Calculations on RbLi4NbO5 (P-1) with r2SCAN yield a density of 3.89 g/cm³ and a cohesive energy of 4.93 eV/atom.

Calculations on Ga$_{4}$ZnCoLu (No. 25) with r2SCAN yield a density of 8.43 g/cm³, an energy above competing phases of 11 meV/atom, a cohesive energy of 3.52 eV/atom and a states at Fermi level of 0.32 per eV per atom.

Calculations on SnGe3Te4 (R3m) with r2SCAN+rVV10 yield a density of 6.10 g/cm³ and a cohesive energy of 3.29 eV/atom.

With r2SCAN+U, we obtain for SnCrSbO$_{6}$ (No. 102) a density of 6.38 g/cm³ and an energy above competing phases of -4 meV/atom.

Calculations on ZnCsP (No. 129) with r2SCAN+rVV10 yield a density of 4.92 g/cm³, an energy above competing phases of 27 meV/atom and a cohesive energy of 2.52 eV/atom.

Calculations on CuBeGeO4 (Pccm) with r2SCAN yield a density of 4.70 g/cm³ and a cohesive energy of 5.03 eV/atom.

With r2SCAN+rVV10, we obtain for Be$_{3}$Te$_{2}$I$_{2}$ (No. 122) a density of 4.92 g/cm³, an energy above competing phases of 12 meV/atom and a cohesive energy of 3.33 eV/atom.

Calculations on LaCoC2 (Cc) with r2SCAN yield a density of 6.82 g/cm³, an energy above competing phases of -65 meV/atom, a cohesive energy of 6.28 eV/atom and a states at Fermi level of 0.08 per eV per atom.